DFT results

half-Heusler BiNiSc | derived from the RPA on a second structure type (on r²SCAN's orbitals) | magnitude of the RPA energy difference from the ZrBeSi-type phase 271 meV/atom